First-principles data

Al22Ga14N36:Ca
functional: VASP (PBE+U)
defect level above the VBM: 1.015 eV
energy barrier for hole capture: 0.131 eV
log₁₀ of the hole capture coefficient Cp: -7.11 cm³/s
radiative electron-capture coefficient Cn: 0.179 10⁻¹³ cm³/s

BiCd3Sb in No. 67
functional: PET-OMAD-S (machine-learned potential)
bulk modulus K: 39 GPa